ZrTi$_{5}$Ga$_{3}$ [P6$_{3}$/mcm] by DFT-r2SCAN → average Zr Bader charge 0.76 e, average Ti Bader charge 0.86 e, average Ga Bader charge -1.68 e
Tl$_{5}$AgI$_{4}$Br$_{2}$ [Amm2] by r²SCAN+rVV10 → average Tl Bader charge 0.63 e, average Ag Bader charge 0.32 e, average I Bader charge -0.53 e, average Br Bader charge -0.68 e
Ba$_{2}$Sr$_{3}$Al$_{5}$Ge [P$\bar{6}$m2] by DFT-r2SCAN → average Ba Bader charge 1.06 e, average Sr Bader charge 1.26 e, average Al Bader charge -0.74 e, average Ge Bader charge -2.23 e
Rb2HfBr4F2 [C2/m] by r²SCAN+rVV10 → average Rb Bader charge 0.87 e, average Hf Bader charge 2.56 e, average Br Bader charge -0.69 e, average F Bader charge -0.77 e
ErP$_{5}$O$_{14}$ [C2/c] by DFT-r2SCAN → average Er Bader charge 2.40 e, average P Bader charge 3.88 e, average O Bader charge -1.56 e
Ag5VS4Br2 [Amm2] by DFT-r2SCAN → average Ag Bader charge 0.50 e, average V Bader charge 1.61 e, average S Bader charge -0.78 e, average Br Bader charge -0.51 e
LaAu5 [F-43m] by DFT-r2SCAN → average La Bader charge 1.73 e, average Au Bader charge -0.35 e
Li$_{2}$Zr$_{2}$Ni$_{2}$GaAl [P$\bar{4}$m2] by DFT-r2SCAN → average Li Bader charge 0.81 e, average Zr Bader charge 1.30 e, average Ni Bader charge -1.91 e, average Ga Bader charge -0.80 e, average Al Bader charge 0.39 e